La3Rh2Cu2Ge2Si2 (space group Immm) was studied in r2SCAN, where its unscreened plasma energy of free electrons equals 3.20 eV, its least unscreened plasma energy over polarisations equals 3.14 eV, its lowest plasmon equals 14.50 eV, its sunlight absorbed by an opaque piece equals 49 %, its daylight through a 10 nm film equals 33 % and its width of hyperbolic range equals 0.00 eV.
Within r2SCAN+rVV10, As2S3 (space group R-3m) is found to have a nearest neighbours (As–S) of 2.48 Å.
Within PBEsol, In2Se3S2 (space group Cm) is found to have a static dielectric constant of 21.4.
Within r2SCAN+U, VGaF$_6$ (space group R$\bar{3}$) (remark: without LO-TO splitting) is found to have a highest zone-center phonon of 651 cm⁻¹.
Within HSE06, a random alloy of Ca2.5Sr1.5IrO6 (space group R-3c) is found to have a calculated band gap of 1.34 eV.
Ni2Si (space group P4/nmm) was studied in r2SCAN, where its plasma frequency equals 3.36 eV, its rms Fermi velocity equals 5.45 ×10⁵ m/s, its resistivity times mean free path equals 25.5 ×10⁻¹⁶ Ω m², its lowest plasma frequency equals 3.06 eV, its highest plasma frequency equals 3.50 eV and its resistivity times mean free path along best axis equals 22.9 ×10⁻¹⁶ Ω m². Experimentally, Ni2Si (Pnma) has a plasma energy of 2.4 eV (optical).
Within OFR2, NbMoRhAl (space group P4mm) is found to have a volume of 15.2 Å³ per atom.
Gd$_2$EuTe$_4$ (space group P2/m) was studied in HSE06, where its free path beyond which half of the heat is carried at 300 K by the Boltzmann equation in HSE06 equals 17.4 nm and its share of the heat-carrying phonons' scattering that is by four-phonon collisions at 300 K by the Boltzmann equation in HSE06 equals 8.0 %.
Within r2SCAN, PuRbF$_4$ (space group Pnma) is found to have an energy above hull of 0.0 meV/atom, a cohesive energy of 5.03 eV/atom, a density of 6.91 g/cm³ and a formation energy with spin-orbit coupling of -3.764 eV/atom.
VKP$_2$S$_7$ (space group C2) was studied in r2SCAN shifted to the HSE06 gap, where its calculated onset above band gap equals 0.03 eV, its onset of direct absorption at 10 per μm equals 3.53 eV, its direct absorption at 589 nm equals 0.00 per μm and its efficiency of an ideal solar cell 0.5 μm thick by direct absorption equals 7.2 %.
YGdO$_2$Br$_2$ (space group P4mm) was studied in r2SCAN+rVV10, where its formation energy equals -3.24 eV per atom.
Within PBEsol, NbVO$_4$ (space group P2$_1$/m) is found to have a lattice constant a of 6.132 Å, a lattice constant b of 3.893 Å, a lattice constant c of 8.838 Å, a density of 3.272 g/cm³, a mean distance to the nearest neighbour of 1.859 Å and a β of the conventional cell of 90.01 °.
The copper interstitial in paratellurite (TeO$_2$) was studied in r2SCAN with HSE06 band edges, where its unpaired electrons (charge +3) equals 0.00, its unpaired electrons (charge +2) equals 1, its unpaired electrons (charge +1) equals 0.00 and its unpaired electrons (charge -1) equals 0.00.
Within r2SCAN+SOC, Mo2Ru4RhAl (space group R-3m) is found to have a density of states within about 0.2 eV of the Fermi level of 0.491 states/eV per atom.
Within TASK, ordered Mg$_{0.25}$Cd$_{0.25}$Zn$_{0.5}$O (space group Pmm2) (remark: doubtful) is found to have a hole mass (harmonic mean over directions) of 0.965 m_e.
Within r2SCAN, Y5Cu2Sb (space group I4/mcm) is found to have a bulk modulus of 64 GPa.
Within r2SCAN+rVV10, Pd$_2$S$_3$ (space group Cmcm) is found to have a layer thickness between outermost nuclei of 3.58 Å, a layer spacing in the crystal of 5.98 Å and a shortest contact between layers of 3.47 Å.
ZrSe$_2$S (space group P2$_1$/m) was studied in r2SCAN+rVV10 and r2SCAN, where its strongest infrared line equals 238 cm-1, its strongest infrared line's intensity equals 504 km/mol, its total infrared intensity equals 972 km/mol and its highest polar longitudinal frequency equals 356 cm-1.
Within r2SCAN+rVV10, K$_2$TeBr$_4$ (space group I4/mmm) is found to have a nearest neighbours (Te–Br) of 2.76 Å and a nearest neighbours (K–Br) of 3.40 Å.
Within r2SCAN+rVV10, BeLiCsBr$_4$ (space group P2$_1$/m) is found to have a field gradient Vzz (Cs) of 1.33 ×10²¹ V/m², a field gradient's asymmetry (Cs) of 0.82, a quadrupole coupling size (Cs) of 0.111 MHz, a highest NQR line (Cs) of 0.022 MHz, a field gradient Vzz (Li) of -0.014 ×10²¹ V/m² and a field gradient's asymmetry (Li) of 0.90.
SnZn$_6$Mg$_{47}$N$_{36}$ (space group Cm) was studied in r2SCAN, where its formation energy equals -0.74 eV per atom.
AuPd$_2$Mo (space group R3m) was studied in r2SCAN (remark: metallic, and in good metals electrons carry most of the heat), where its bulk over shear modulus equals 7.65, its longitudinal sound speed equals 4.08 km/s, its transverse sound speed equals 1.36 km/s, its mean sound speed equals 1.55 km/s, its Debye temperature equals 184 K and its minimum lattice thermal conductivity equals 0.60 W/(m K).
Within HSE06, CoZr$_2$ (space group I4/mcm) is found to have a lowest optical phonon at the zone centre (negative if imaginary) of 94.06 cm⁻¹.
A neutral titanium vacancy (14-fold site) in InTi$_3$O (space group Cmcm) (30-atom supercell, referenced to the pure elements) was studied in HSE06 (remark: doubtful: it includes the strain energy of another functional's geometry), where its formation energy equals 1.86 eV.
Within r2SCAN, Mg4Pt3In (space group P4/mmm) is found to have a formation energy of -0.73 eV per atom.
Within PBEsol+DMFT, RuPdF$_6$ (space group R$\bar{3}$) is found to have a largest lasting moment of a d shell in the paramagnet of 1.874 μB and a largest instantaneous moment of a d shell of 2.084 μB.
Within r2SCAN, InSr$_2$Ge (space group Amm2) is found to have an elastic constant (C44) of 22.4 GPa, an elastic constant (C55) of 27.2 GPa and an elastic constant (C66) of 35.0 GPa.
BaLaCrTiO6 (space group Pmma) was studied in r2SCAN+U shifted to the HSE06 gap, where its calculated onset above band gap equals 0.50 eV, its onset of direct absorption at 10 per μm equals 4.40 eV, its direct absorption at 589 nm equals 0.00 per μm and its efficiency of an ideal solar cell 0.5 μm thick by direct absorption equals 5.8 %.
Within HSE06, Be$_2$ZnN$_2$ (space group P$\bar{3}$m1) is found to have a volume of 7.6 Å³ per atom.
Within r2SCAN + spin-orbit coupling, electrons in Ag2MgSiS4 (space group I-4) is found to have a Seebeck coefficient at 600 K (doping 1e+18 per cm³) of -410 μV/K, a Seebeck coefficient at 600 K (doping 1e+19 per cm³) of -219 μV/K and a Seebeck coefficient at 600 K (doping 1e+20 per cm³) of -74 μV/K.
Within PBEsol, Sc2Hf2O7 (space group C2/m) is found to have a hole mass (harmonic mean over directions) of 1.875 m_e.
Within r2SCAN, CuZnCa (space group P4/nmm) is found to have a resistivity from phonons at 300 K (in the basal plane) of 11.57 μΩ cm, a resistivity from phonons at 300 K (along c) of 38.41 μΩ cm, an electron-phonon coupling constant λ of 0.409 and an electrons' mean free path at 300 K of 8.208 nm.